Simulation summary

BLYP predicts that CsCl-type NiGa has a conventional cell volume of 26.36 Å³ and a number of formula units Z of 1.
EAM (force field) gives Co2Pt2PdNi (P4mm) a cell volume V (6 atoms) of 77.38 Å³.
r2SCAN gives KTaSe₃ (potassium tantalum selenide) (Pm3̄m) a volume of the unit cell of 131.4 Å³ and a number of atoms in the cell of 5.
PBE predicts that TaNbCN (Pm) has a unit cell volume (Z = 2) of 109.6 Å³.
r2SCAN gives Pt (Fm-3m) a unit cell volume of 61.34 Å³ and a number of atoms in the cell of 4.
r2SCAN predicts that the V-Rh compound VRh₃ (Pm3̄m) has a volume of the conventional unit cell (4 atoms) of 53.74 Å³ and a volume per atom of 13.44 Å³.
r2SCAN gives BaSrGeO₄ (P2₁2₁2₁) a unit-cell volume of 439.3 Å³, a number of formula units Z of 4 and a volume per atom of 15.69 Å³.
HSE06 gives La2C2As4ClF (Pm) a unit-cell volume (10 atoms) of 253.7 Å³.
r2SCAN+rVV10 predicts that KMn2Cd2As3 (R3m) has a conventional cell volume (hexagonal axes) of 577.9 Å³ and a number of formula units Z of 3.
PBEsol gives CGe (Pmm2) a unit cell volume of 96.90 Å³ and a number of atoms in the cell of 8.
r2SCAN+rVV10 gives CsRuCl6 (R-3m) a unit-cell volume (hexagonal axes, Z = 3) of 672.2 Å³.
PBE predicts that AuPb₂Ge₂ (gold lead germanide) (Aea2) has a unit cell volume (Z = 4) of 496.3 Å³.